| Compound | Space group | System | Theory | Remark | VBM depth below vacuum [eV] |
|---|---|---|---|---|---|
| ordered BaZr₀.₅Ti₀.₅O₃(210) | Fm3̄m | half a plane of Ba₂O₂ termination above ZrTiO₄, from the bulk band edges | r²SCAN | - | 5.84 |
| Ba₆SnNb₄O₁₈(101̄4) | R3̄m | BaO termination above Ba, from the bulk band edges | HSE06 | - | 5.66 |
| ZrSnSSe₃ | Pm | freestanding sheet, 1 layer thick | rev-vdW-DF2 | doubtful | 6.12 |
| BaZnVF₇(102̄) | P2₁/c | - | r2SCAN+rVV10 | - | 5.13 |